rhombohedral InF3(10-14) with a cubic Gd2Sn2O7(110) overlayer by r²SCAN+rVV10 with HSE06 band edges (remark: 4f levels left out) → valence offset (film less substrate) 3.56 eV, conduction offset (film less substrate) 1.68 eV
trigonal Ge2As2Te5(0001) with a hexagonal MoTe2(0001) overlayer by r²SCAN+rVV10 with HSE06 band edges → valence offset (film less substrate) -0.44 eV, conduction offset (film less substrate) 0.32 eV